r2SCAN+SOC predicts that mobile electrons in Mg3Ga2S6 in R3 has a highest power factor over relaxation time (300 K) of 2.4 ×10¹⁰ W/(m K² s), a highest power factor over relaxation time (600 K) of 6.3 ×10¹⁰ W/(m K² s) and a highest power factor over relaxation time (900 K) of 11 ×10¹⁰ W/(m K² s). r2SCAN+SOC gives mobile electrons in icosahedral boron arsenide (B6As) a highest power factor over relaxation time (300 K) of 11 ×10¹⁰ W/(m K² s), a highest power factor over relaxation time (600 K) of 34 ×10¹⁰ W/(m K² s) and a highest power factor over relaxation time (900 K) of 63 ×10¹⁰ W/(m K² s). HSE06+SOC predicts that electrons in Ba2ScO3F in I4mm has a highest power factor over relaxation time (300 K) of 3.1 ×10¹⁰ W/(m K² s), a highest power factor over relaxation time (600 K) of 8.4 ×10¹⁰ W/(m K² s) and a highest power factor over relaxation time (900 K) of 15 ×10¹⁰ W/(m K² s). r2SCAN+SOC predicts that hole-type charge carriers in SrLaAgTe2S in Cmcm has a highest power factor over relaxation time (with a coefficient of at least 100 microvolt per K, 300 K) of 6.1 ×10¹⁰ W/(m K² s). r2SCAN+SOC predicts that holes in BaAgTeF in P4/nmm has a highest power factor over relaxation time (300 K) of 5.3 ×10¹⁰ W/(m K² s), a highest power factor over relaxation time (600 K) of 10 ×10¹⁰ W/(m K² s) and a highest power factor over relaxation time (900 K) of 18 ×10¹⁰ W/(m K² s). HSE06+SOC predicts that mobile electrons in ZnMoTeO6 in P21212 has a highest power factor over relaxation time (300 K) of 14 ×10¹⁰ W/(m K² s), a highest power factor over relaxation time (600 K) of 36 ×10¹⁰ W/(m K² s) and a highest power factor over relaxation time (900 K) of 47 ×10¹⁰ W/(m K² s). r2SCAN+SOC gives electrons in Sb2SiTe4 in R-3m (remark: The undoped crystal's own electrons and holes change the coefficient by 10 μV/K or more up to 10¹⁹ per cm³ at 300 K, up to 10²⁰ at 600 K and up to 10²⁰ at 900 K, and the second set's often at heavier doping and lower temperature too. Those values, of which some even have their sign reversed, hang on the gap, and on giving electrons and holes the same relaxation time. r2SCAN usually makes a gap too narrow. HSE06 gives these bands a gap of 0.13 eV) a highest power factor over relaxation time (300 K) of 32 ×10¹⁰ W/(m K² s). HSE06+SOC predicts that mobile electrons in Li2Sb in P-62c has a highest power factor over relaxation time (300 K) of 1.2 ×10¹⁰ W/(m K² s). r2SCAN+SOC gives electrons in BiMgVO5 in P21/c (remark: The electrons are so heavy that they may hop rather than move in bands, which the calculation assumes) a highest power factor over relaxation time (300 K) of 9.2 ×10¹⁰ W/(m K² s), a highest power factor over relaxation time (600 K) of 9.3 ×10¹⁰ W/(m K² s) and a highest power factor over relaxation time (900 K) of 8.8 ×10¹⁰ W/(m K² s). HSE06+SOC predicts that electrons in TiTa(PO4)3 in R3c (remark: The electrons are so heavy that they may hop rather than move in bands, which the calculation assumes) has a highest power factor over relaxation time (300 K) of 7.8 ×10¹⁰ W/(m K² s), a highest power factor over relaxation time (600 K) of 7.0 ×10¹⁰ W/(m K² s) and a highest power factor over relaxation time (900 K) of 6.1 ×10¹⁰ W/(m K² s). HSE06+SOC predicts that mobile electrons in RhV3O9 in C2/c has a highest power factor over relaxation time (with a coefficient of at least 100 microvolt per K, 300 K) of 6.2 ×10¹⁰ W/(m K² s). r2SCAN+SOC predicts that hole-type charge carriers in CaCuTeF in P4/nmm has a highest power factor over relaxation time (with a coefficient of at least 100 microvolt per K, 300 K) of 6.2 ×10¹⁰ W/(m K² s). HSE06+SOC predicts that mobile electrons in LaAgSeS in R-3m has a highest power factor over relaxation time (300 K) of 4.4 ×10¹⁰ W/(m K² s), a highest power factor over relaxation time (600 K) of 14 ×10¹⁰ W/(m K² s) and a highest power factor over relaxation time (900 K) of 26 ×10¹⁰ W/(m K² s). r2SCAN+SOC gives mobile electrons in Sr3Ag2Sc2O5S2 in I4/mmm a highest power factor over relaxation time (300 K) of 2.9 ×10¹⁰ W/(m K² s), a highest power factor over relaxation time (600 K) of 6.6 ×10¹⁰ W/(m K² s) and a highest power factor over relaxation time (900 K) of 9.7 ×10¹⁰ W/(m K² s). HSE06+SOC gives electrons in ZnGaAsS in R3m a highest power factor over relaxation time (with a coefficient of at least 100 microvolt per K, 300 K) of 1.5 ×10¹⁰ W/(m K² s) and a highest power factor over relaxation time (with a coefficient of at least 100 microvolt per K, 600 K) of 4.2 ×10¹⁰ W/(m K² s). HSE06+SOC predicts that electrons in SnS2 in R-3m has a highest power factor over relaxation time (300 K) of 17 ×10¹⁰ W/(m K² s), a highest power factor over relaxation time (600 K) of 42 ×10¹⁰ W/(m K² s) and a highest power factor over relaxation time (900 K) of 70 ×10¹⁰ W/(m K² s). HSE06+SOC predicts that mobile electrons in Bi4Ge3O12 in I-43d has a highest power factor over relaxation time (300 K) of 10 ×10¹⁰ W/(m K² s), a highest power factor over relaxation time (600 K) of 12 ×10¹⁰ W/(m K² s) and a highest power factor over relaxation time (900 K) of 13 ×10¹⁰ W/(m K² s). r2SCAN+SOC gives mobile electrons in YMgCuP2 in P3m1 (remark: The undoped crystal's own electrons and holes change the coefficient by 10 μV/K or more up to 10¹⁹ per cm³ at 600 K and up to 10²⁰ at 900 K, and the second set's often at heavier doping and lower temperature too. Those values, of which some even have their sign reversed, hang on the gap, and on giving electrons and holes the same relaxation time. r2SCAN usually makes a gap too narrow. HSE06 gives these bands a gap of 0.77 eV) a highest power factor over relaxation time (300 K) of 12 ×10¹⁰ W/(m K² s), a highest power factor over relaxation time (600 K) of 39 ×10¹⁰ W/(m K² s) and a highest power factor over relaxation time (900 K) of 75 ×10¹⁰ W/(m K² s). r2SCAN+SOC gives mobile electrons in Ba2YGaTe5 in Cmc21 (remark: The undoped crystal's own electrons and holes change the coefficient by 10 μV/K or more up to 10¹⁸ per cm³ at 600 K and up to 10¹⁹ at 900 K, and the second set's often at heavier doping and lower temperature too. Those values hang on the gap, and on giving electrons and holes the same relaxation time. r2SCAN usually makes a gap too narrow. HSE06 gives these bands a gap of 0.82 eV) a highest power factor over relaxation time (300 K) of 3.8 ×10¹⁰ W/(m K² s), a highest power factor over relaxation time (600 K) of 10 ×10¹⁰ W/(m K² s) and a highest power factor over relaxation time (900 K) of 16 ×10¹⁰ W/(m K² s). HSE06+SOC gives mobile electrons in Ba2ScTaS6 in P21/c a highest power factor over relaxation time (300 K) of 25 ×10¹⁰ W/(m K² s), a highest power factor over relaxation time (600 K) of 52 ×10¹⁰ W/(m K² s) and a highest power factor over relaxation time (900 K) of 75 ×10¹⁰ W/(m K² s). r2SCAN+SOC predicts that mobile electrons in TlPbI3 in Cmcm has a highest power factor over relaxation time (300 K) of 6.3 ×10¹⁰ W/(m K² s), a highest power factor over relaxation time (600 K) of 13 ×10¹⁰ W/(m K² s) and a highest power factor over relaxation time (900 K) of 19 ×10¹⁰ W/(m K² s). HSE06+SOC predicts that hole-type charge carriers in ordered Sr0.75Ca0.25TiO3 in C2 has a highest power factor over relaxation time (300 K) of 31 ×10¹⁰ W/(m K² s), a highest power factor over relaxation time (600 K) of 54 ×10¹⁰ W/(m K² s) and a highest power factor over relaxation time (900 K) of 66 ×10¹⁰ W/(m K² s). HSE06+SOC gives hole-type charge carriers in Sr6GeO8 in Fm-3m a highest power factor over relaxation time (300 K) of 31 ×10¹⁰ W/(m K² s), a highest power factor over relaxation time (600 K) of 46 ×10¹⁰ W/(m K² s) and a highest power factor over relaxation time (900 K) of 49 ×10¹⁰ W/(m K² s). HSE06+SOC gives electrons in SrTeSe2 in Pm a highest power factor over relaxation time (300 K) of 4.7 ×10¹⁰ W/(m K² s), a highest power factor over relaxation time (600 K) of 16 ×10¹⁰ W/(m K² s) and a highest power factor over relaxation time (900 K) of 32 ×10¹⁰ W/(m K² s).